Simulation summary

[r2SCAN+U+rVV10] CaMn2Cl6 [C2/m, #12]: total magnetic moment per formula unit = 10.00 μB
[r²SCAN] HoCu2Au4 [I4/mmm, #139] (remark: 4f moments left out): total magnetic moment per formula unit = 0.00 μB
[PBEsol+SOC] Ta3Co7FeAl [P3m1] (remark: another spin order may be lower): total magnetic moment per formula unit = 4.60 μB
[r²SCAN] Ta3Au4 [I4/mmm, #139] (remark: the magnetic order is undecided): total magnetic moment per formula unit = 0.00 μB
[BEEF-vdW] Ca3Fe2Si3O12 [Ia-3d] (remark: in its own antiferromagnetic order): total magnetic moment per formula unit = 0.00 μB
[r2SCAN+rVV10] InGa2N3 [Cmc21, #36]: total magnetic moment per formula unit = 0.00 μB
[r²SCAN] Sc3IrGa3Si2 [P-62m, #189]: total magnetic moment per formula unit = 0.00 μB
[r2SCAN+rVV10] K2C2O4 [Pbam, #55]: total magnetic moment per formula unit = 0.00 μB
[GGA-PBEsol] GdCo3Ni2 [Cmmm, #65] (remark: not the ground state): total magnetic moment per formula unit = 11.83 μB
[HSE] LiAlSe2 [I-42d]: total magnetic moment per formula unit = 0.00 μB
[r²SCAN] Sc2ZrOs2Cd [P4/mmm, #123]: total magnetic moment per formula unit = 0.00 μB
[r²SCAN] InAsF6 [R-3, #148]: total magnetic moment per formula unit = 0.00 μB
[r²SCAN] KV3Se3 [P21/m, #11] (remark: the magnetic order is undecided): total magnetic moment per formula unit = 2.27 μB
[PBE+U] LiCuFeF4 [P4122] (remark: another spin order may be lower): total magnetic moment per formula unit = 4.00 μB
[r²SCAN] Ba2Sr(PO4)2 [R-3m, #166]: total magnetic moment per formula unit = 0.00 μB
[r2SCANh] BeCdSn2P4 [I-4]: total magnetic moment per formula unit = 0.00 μB
[r²SCAN] Mn8Ga4CN3 [P-3m1, #164]: total magnetic moment per formula unit = 0.00 μB
[r²SCAN] W4Cr3 [I4/mmm, #139]: total magnetic moment per formula unit = 0.00 μB
[r2SCAN+U] Li3Mo4O8 [P2, #3]: total magnetic moment per formula unit = 0.00 μB
[BEEF-vdW] MnTa2Se4 [C2/m, #12] (remark: other calculations of this phase find no net moment): total magnetic moment per formula unit = 4.59 μB
[r²SCAN] BiAsO3 [P21/c]: total magnetic moment per formula unit = 0.00 μB
[r2SCAN+rVV10] YBiS3 [P213]: total magnetic moment per formula unit = 0.00 μB
[PBE+U] Cs2Ni2O3F2 [C2/m, #12]: total magnetic moment per formula unit = 0.00 μB
[BEEF-vdW] antiperovskite La3SnC: total magnetic moment per formula unit = 0.00 μB